{"formula": "SeTeV", "sg": "P3m1", "xc": "rVV10", "total magnetic moment [μB per formula unit]": 1.1}
{"formula": "Co₃Cr₂O₈Zn", "sg": "C2", "xc": "PBE+U", "total magnetic moment [μB per formula unit]": 0.00}
{"formula": "Au₆Co₂Pd", "sg": "C2/m", "xc": "HISS", "remark": "another spin order may be lower", "total magnetic moment [μB per formula unit]": 4.09}
{"formula": "BCo₆Pb₂", "sg": "Fm3̄m", "xc": "r²SCAN", "remark": "another spin order may be lower", "total magnetic moment [μB per formula unit]": 9.53}